Computed values

At the r2SCAN+rVV10 level, titanium monoxide (20-1) [C2/m] covered by platinum (100) [Fm-3m] shows a work of separation of 4.37 J/m², a shortest distance across of 2.39 Å and a contact potential of 3.01 eV. At the r2SCAN+rVV10 level, tellurium dioxide (100) [P41212] covered by tungsten carbide (10-10) [P-6m2], fit 3 (remark: this method failed a lab check: work of separation) shows a work of separation of 0.286 J/m². At the r2SCAN+rVV10 level, ruthenium monosilicide (100) [P213] covered by titanium dioxide (100) [P42/mnm] shows a work of separation of 0.801 J/m², a shortest distance across of 1.73 Å and an interface dipole of 0.951 eV. According to r2SCAN+rVV10, copper (100) [Fm-3m] covered by YGa2 (0001) [P6/mmm], fit 4 has a work of separation of 2.71 J/m², a shortest distance across of 2.61 Å and a contact potential of -1.12 eV.